Calculated properties

tetragonal KTaF6 (P42/mcm) by DFT (r2SCAN) => formation energy -3.51 eV/atom
trigonal Nb3SeIBr3Cl3 (P3m1) by hybrid DFT (HSE06) => calculated least direct gap 1.63 eV, calculated band gap with spin-orbit coupling 1.63 eV, calculated least direct gap with spin-orbit coupling 1.63 eV
hexagonal Li6WP4 (P63mc) by DFT (r2SCAN) => distance to the next valence band 0.18 eV
cubic MgCu4In (F-43m) by r2SCAN, from the Fermi surface => mean plasma frequency 6.92 eV
monoclinic Ba2TeO5 (C2) by DFT (r2SCAN) (remark: without LO-TO splitting) => highest zone-center phonon frequency 726 cm-1
orthorhombic SrSn (Cmcm) by DFT (r2SCAN) => phonon energy below which half of the resistivity at 77 K lies 11 meV
Al3ScO6 (R-3) by DFT (r2SCAN) => formation energy -3.22 eV/atom
trigonal Ti4CAs2P (P-3m1) by DFT (r2SCAN) => unscreened plasma energy of free electrons 3.17 eV, least unscreened plasma energy over polarisations 2.51 eV, lowest plasmon 20.03 eV, sunlight absorbed by an opaque piece 47 %, daylight through a 10 nm film 26 %, width of hyperbolic range 0.00 eV
monoclinic NiPSe3 (C2/m), at 300 K by r2SCAN+rVV10 => lattice thermal conductivity within one 100 nm grain (a) 6.5 W/(m K), lattice thermal conductivity within one 100 nm grain (b) 6.1 W/(m K), lattice thermal conductivity within one 100 nm grain (c) 1.2 W/(m K)
AgIn8 (I4/mmm) by DFT (r2SCAN) (remark: metallic, and in good metals electrons carry most of the heat) => bulk over shear modulus 8.00, longitudinal sound speed 2.64 km/s, transverse sound speed 0.87 km/s, mean sound speed 0.98 km/s, Debye temperature 100 K, minimum lattice thermal conductivity 0.29 W/(m K)
rhombohedral MgZrN2 (R-3m), interstitial magnesium (Mg_i) by hybrid DFT (HSE06) (remark: further charges may be stable) => transition level above valence band (+2/+1) 2.03 eV, transition level below conduction band (+2/+1) 0.01 eV, transition level above valence band (+1/0) 2.04 eV, transition level below conduction band (+1/0) 0.00 eV
monoclinic ordered Ge0.75Si0.25S2 (Cc) by r2SCAN, of the electrons alone, at long wavelengths => birefringence 0.174, refractive index 2.185
rhombohedral AgBiP2Se6 (R-3) by r2SCAN+rVV10 => density 5.52 g/cm³, energy above competing phases -17 meV/atom, cohesive energy 3.14 eV/atom
Zr3Co2Si4 (C2/m) by DFT (r2SCAN) => bulk modulus 163 GPa
monoclinic ScRh6Ga5 (C2/m), substitutional zinc impurity at the gallium site (ZnGa) (site 3 of 3), 1 in 15 by r2SCAN+SOC => density of states within about 0.4 eV of the Fermi level 0.300 states/eV per atom
monoclinic LiTlMoO4 (Cm) by DFT (r2SCAN) => mean electron effective mass 1.70 m_e
orthorhombic Cd4SSe2Te (Amm2) by DFT (r2SCAN) => hole mass (harmonic mean over directions) 0.239 m_e
hexagonal La2NiAs2 (P63/mmc) by DFT (r2SCAN) => bulk modulus 88 GPa
Ag4TeS (C2/c) by DFT (r2SCAN) => mean Bader charge (Ag) 0.29 e, mean Bader charge (Te) -0.37 e, mean Bader charge (S) -0.79 e
rhombohedral K3Y3ZrSe8 (R-3m) by r2SCAN+rVV10 => mean Bader charge (K) 0.81 e, mean Bader charge (Y) 1.97 e, mean Bader charge (Zr) 2.10 e, mean Bader charge (Se) -1.30 e
monoclinic Ba3Sn3Bi4 (Pm) by DFT (r2SCAN) => formation energy -0.56 eV/atom
Sb2Te2Se (0001)/Sr2GeSe4 (100) by r2SCAN+rVV10 => work of separation 0.30 J/m², shortest distance across 3.25 Å, interface dipole 0.31 eV
monoclinic Sc2Te3 (P21/m) by r2SCAN with spin–orbit coupling (remark: The undoped crystal's own electrons and holes change the coefficient by 10 μV/K or more up to 10¹⁸ per cm³ at 300 K, up to 10¹⁹ at 600 K and up to 10²⁰ at 900 K, and the second set's often at heavier doping and lower temperature too. Those values hang on the gap, and on giving electrons and holes the same relaxation time. r2SCAN usually makes a gap too narrow. HSE06 gives these bands a gap of 0.56 eV) => undoped carriers of each sign (300 K) 2.5e+17 per cm³, undoped carriers of each sign (600 K) 7.2e+18 per cm³, undoped carriers of each sign (900 K) 3e+19 per cm³
orthorhombic Ga2Te2S (Imm2) by r2SCAN and r2SCAN+rVV10 (remark: signs depend on the cell's orientation) => Pockels coefficient (r51) 5.44 pm/V, Pockels coefficient (r13) 4.24 pm/V, Pockels coefficient (r23) -3.65 pm/V, Pockels coefficient (r42) -3.52 pm/V, Pockels coefficient (r33) 1.87 pm/V